First-principles data

Mg₃Te₂Se [Cc, No. 9] / r2SCAN+rVV10 / conventional cell volume: 737.0 Å³ / number of atoms in the cell: 24 / volume per atom: 30.71 Å³
MoAs2 [P21] / PET-OMat-S (machine-learned potential) / conventional cell volume: 103.5 Å³ / number of atoms in the cell: 6
AlGa₂NAs₂ [Cm, No. 8] / HSEsol / conventional cell volume (Z = 2): 221.0 Å³
NbTa2C3 [P-3m1] / PBEsol / conventional cell volume: 65.80 Å³ / number of formula units Z: 1
Ni₄Hf₅Ge [P4/mmm, No. 123] / PBEsol / conventional cell volume (10 atoms): 159.7 Å³ / volume per atom: 15.97 Å³
GeBi2Te4 [R-3m] / r2SCAN+rVV10 / conventional cell volume (hexagonal axes): 682.5 Å³ / number of atoms in the cell: 21 / volume per atom: 32.50 Å³
Fe₃Co₂P₆TeO₂₄ [P1, No. 1] / r2SCAN+U / conventional cell volume (36 atoms): 441.0 Å³ / volume per atom: 12.25 Å³
Ti₄SiC [Imma, No. 74] / PBE / conventional cell volume: 379.3 Å³ / number of formula units Z: 4
Nb₃TaSe₈ [R-3m, No. 166] / rVV10 / conventional cell volume (hexagonal axes): 833.5 Å³ / number of formula units Z: 3 / volume per atom: 23.15 Å³
TlIn₄O₆HCl₄ [Cmc2₁, No. 36] / optB86b-vdW / conventional cell volume (64 atoms): 1148 Å³
TiSnPb₂O₆ [P4mm, No. 99] / r2SCAN+rVV10 / conventional cell volume: 130.8 Å³ / number of formula units Z: 1
MoWS₂Te₂ [P2/m, No. 10] / r2SCAN+D3(BJ)-ATM / conventional cell volume: 261.6 Å³ / number of formula units Z: 2 / volume per atom: 21.80 Å³